DFT results

SrAg2GeF8 (space group P2/m, #10) was studied in r²SCAN, where its elastic constant (C11) equals 70.7 GPa, its elastic constant (C12) equals 40.6 GPa, its elastic constant (C13) equals 24.9 GPa, its elastic constant (C22) equals 113 GPa, its elastic constant (C23) equals 43.0 GPa and its elastic constant (C33) equals 71.3 GPa. Within r2SCAN shifted to the HSE06 gap + spin-orbit coupling, potassium monouranate (space group I4/mmm, #139) is found to have an onset of direct absorption at 1 per μm of 3.88 eV, a computed onset above band gap of 0.53 eV, an onset of direct absorption at 10 per μm of 4.56 eV, a direct absorption at 589 nm of 0.00 per μm and an efficiency of an ideal solar cell 0.5 μm thick by direct absorption of 0.2 %. BaMg2P2 (space group P-3m1) was studied in r2SCAN+rVV10 and r2SCAN, where its electron Frohlich coupling equals 0.967, its electron polaron binding equals 35 meV, its electron polaron mass equals 0.51 m_e, its hole Frohlich coupling equals 1.11, its hole polaron binding equals 40 meV and its hole polaron mass equals 0.81 m_e. cupric selenate (space group Pnma, #62) was studied in r²SCAN, where its rms displacement along one axis at 298 K (Cu) equals 0.096 Å, its rms displacement along one axis at 298 K (Se) equals 0.079 Å and its rms displacement along one axis at 298 K (O) equals 0.106 Å. TlTmTe2 (space group R-3m, #166) was studied in r2SCAN+rVV10 (remark: 4f levels left out), where its gap slope with pressure equals -140 meV/GPa, its computed gap slope with log volume equals 5.25 eV, its computed least direct gap slope with log volume equals 3.90 eV and its hydrostatic bulk modulus equals 37.5 GPa. Within r2SCAN+rVV10, Re(0001) on Mo-ended MoC(0001) (tungsten carbide structure) is found to have a work of separation of 5.39 J/m², a work of adhesion (at most twice the metal's surface energy) of 5.39 J/m², a contact angle of 47.2 degrees and a spacing of 2.31 Å. YHfP2 (space group R-3m, #166) was studied in r²SCAN, where its nearest neighbours (Hf–P) equals 2.65 Å and its nearest neighbours (Y–P) equals 2.79 Å. Within r²SCAN, Hf3Co2Ga4 (space group P-6, #174) is found to have a states at Fermi level with spin-orbit coupling of 0.36 per eV per atom. CsMn3O6 (space group C2/m, #12) was studied in r2SCAN+U, where its mean Bader basin volume (Cs) equals 37.4 Å³, its mean Bader basin volume (Mn) equals 7.1 Å³ and its mean Bader basin volume (O) equals 14.0 Å³. Nb4Mo14Ru2B20H (space group P1, #1) (spin-unpolarized) was studied in r²SCAN, where its computed band gap equals 0.00 eV. an OsAl2(110)/rhombohedral Al2O3(01-12) stack, fit 2 was studied in r2SCAN+rVV10, where its work of separation equals 1.53 J/m², its shortest distance across equals 1.91 Å and its interface dipole equals 0.596 eV. C9H6Br3N (space group P-1, #2) was studied in r2SCAN+rVV10, where its nearest neighbours (C–H) equals 1.08 Å, its nearest neighbours (C–C) equals 1.37 Å, its nearest neighbours (C–N) equals 1.37 Å and its nearest neighbours (C–Br) equals 1.88 Å. Within PET-OMat-S (machine-learned potential), substitutional Ga on the In site (Ga_In) (site 1 of 6) in AgIn6Au5Sn3 (space group P1, #1) (site fraction 1/12) is found to have a substitution energy of 0.11 eV. lithium orthoarsenate (space group Pmn21, #31) was studied in r²SCAN, where its nearest neighbours (As–O) equals 1.69 Å and its nearest neighbours (Li–O) equals 1.93 Å. UGeTe4 (space group Cmc21) was studied in r2SCAN+rVV10, where its mean Bader charge (U) equals 1.66 e, its mean Bader charge (Ge) equals 0.24 e and its mean Bader charge (Te) equals -0.47 e. WPt12Ga3 (space group P4/mmm) was studied in r²SCAN, where its elastic constant (C11) equals 336 GPa, its elastic constant (C12) equals 199 GPa, its elastic constant (C13) equals 196 GPa, its elastic constant (C33) equals 325 GPa, its elastic constant (C44) equals 90.2 GPa and its elastic constant (C66) equals 104 GPa.